- a-ZnO-Ga2O3-GeO2 (18.6 mol% GeO2 and 9.3 mol% Ga2O3, balance ZnO): r2SCAN+rVV10 (remark: a learned potential made the glass) vibrational entropy at 300 K 2.62 k_B per atom, zero-point energy 64.6 meV per atom